Simulation summary

[r²SCAN] SrGa3Al9O19 (P6_3/mmc): number of electrons in occupied 4s states per Ga atom = 0.5, VBM-referenced center of mass of the occupied Ga 4s partial DOS = -6.49 eV, number of electrons in occupied 4p states per Ga atom = 0.8, VBM-referenced center of mass of the occupied Ga 4p partial DOS = -4.33 eV, number of electrons in occupied 3p states per Al atom = 0.7, VBM-referenced center of mass of the occupied Al 3p partial DOS = -4.06 eV
[r²SCAN] a-La0.51Al0.26Si0.14Ta0.09Ox (remark: a learned potential made the glass): energy of formation per atom = -3.411 eV/atom
[HSE] K2BiCu3F12 (R-3m): computed band gap in one spin channel = 5.64 eV
[r²SCAN] KAg5F8 (P1): minimum Ag–F interatomic distance = 2.11 Å, minimum K–F interatomic distance = 2.61 Å